Calculated properties

## MnAgF4 [P2_1/c]
r2SCAN + SOC results
spin magnetisation: 0.60 T

## CaYNiS3 [Cmcm]
r2SCAN + SOC results
spin magnetisation: 0.10 T

## VCuTlCl5 [C2/c]
r2SCAN + SOC results
spin magnetisation: 0.12 T

## Pt4CoY2Ge3 [P-4m2]
r2SCAN + SOC results
spin magnetisation: 0.15 T

## C15 CaNi2 [Fd-3m]
r2SCAN + SOC results
spin magnetisation: 0.10 T

## NiV2S4 [C2/m]
r2SCAN + SOC results
spin magnetisation: 0.21 T

## Ni15PtGe4 [P4/mmm]
r2SCAN + SOC results
spin magnetisation: 0.22 T

## Na3Tl3VCl8 [R-3m]
r2SCAN + SOC results
spin magnetisation: 0.09 T

## YScFe4 [F-43m]
r2SCAN + SOC results
spin magnetisation: 0.88 T

## Co2CrAl [P4/mmm]
r2SCAN + SOC results
spin magnetisation: 0.82 T
observed: Co2CrAl (Fm-3m): saturation moment per atom = 0.325 μB (approximate value, sample possibly site-disordered)

## AlVZr [Imma]
r2SCAN + SOC results
spin magnetisation: 0.07 T

## NiIr3 [C2/m]
r2SCAN + SOC results
spin magnetisation: 0.22 T

## GaCo8Fe4Si3 [R-3m]
r2SCAN + SOC results
spin magnetisation: 1.51 T

## TiMnSb [Pnma]
r2SCAN + SOC results
spin magnetisation: 0.43 T

## ZnRu3Y2 [R-3m]
r2SCAN + SOC results
spin magnetisation: 0.19 T

## TiLiTe2 [P-3m1]
r2SCAN + SOC results
spin magnetisation: 0.12 T

## MnRh3In2 [P-3m1]
r2SCAN + SOC results
spin magnetisation: 0.58 T

## CoPt9Ga2 [P4/mmm]
r2SCAN + SOC results
spin magnetisation: 0.24 T

## Pt9VTi2 [P4/mmm]
r2SCAN + SOC results
spin magnetisation: 0.11 T

## Co3Cr [Pmmn]
r2SCAN + SOC results
spin magnetisation: 0.42 T

## GaCrV3Se8 [R3m]
r2SCAN + SOC results
spin magnetisation: 0.34 T

## TaMnLi3O6 [C2]
r2SCAN + SOC results
spin magnetisation: 0.32 T

## NiCo4Nb [F-43m]
r2SCAN + SOC results
spin magnetisation: 1.02 T

## Ni14CoCr [Amm2]
r2SCAN + SOC results
spin magnetisation: 0.98 T